## orthorhombic Gd₃NiSi₂ in Pnma
DFT-r2SCAN results
V_zz at the Ni nucleus: 7.83 ×10²¹ V/m²
EFG asymmetry parameter η at the Ni site: 0.28
unsigned quadrupole coupling constant (QCC) of Ni: 30.7 MHz
Ni NQR frequency ν_NQR (highest line): 15.5 MHz